| Crystal | Space group | Functional | Result |
|---|---|---|---|
| Ga3Mo2V4C3 | C2/c | r²SCAN | energy above the hull (EAH) 29 meV atom⁻¹; cohesion energy 5.55 eV per atom; DOS at EF 0.53 per eV per atom; bare Sommerfeld coefficient 15.1 mJ/(mol K²); calculated density 7.24 g/cm^3 |
| La3Pt5 | C2/m | r²SCAN | energy above the hull (EAH) 94 meV atom⁻¹; cohesion energy 6.13 eV per atom; DOS at EF 0.40 per eV per atom; bare Sommerfeld coefficient 7.44 mJ/(mol K²); calculated density 12.71 g/cm^3; formation energy E_f calculated with spin–orbit coupling (SOC) -1.054 eV per atom |
| BiIn3Pt12 | P4/mmm | r²SCAN | energy above the hull (EAH) 15 meV atom⁻¹; cohesion energy 5.20 eV per atom; DOS at EF 0.53 per eV per atom; bare Sommerfeld coefficient 20.0 mJ/(mol K²); calculated density 18.2 g/cm^3; formation energy E_f calculated with spin–orbit coupling (SOC) -0.294 eV per atom |
| CuRhTi4 | P4/mmm | r²SCAN | energy above the hull (EAH) 17 meV atom⁻¹; cohesion energy 5.05 eV per atom; DOS at EF 0.47 per eV per atom; bare Sommerfeld coefficient 6.66 mJ/(mol K²); calculated density 6.48 g/cm^3 |